Simulation summary

orthorhombic C10H12AgF4N2NbO3 (space group Cmme) | r2SCAN+rVV10 | cell volume per atom: 11 Å³/atom
Cs4AgBi (space group C2/c) | DFT-r2SCAN | cell volume per atom: 53 Å³/atom
monoclinic YAl2GaN4 (space group Pm) | SevenNet-0 (machine-learned potential) | cell volume per atom: 13 Å³/atom
trigonal Rb3LaNp2O9 (space group P-3m1) | DFT-r2SCAN | cell volume per atom: 17 Å³/atom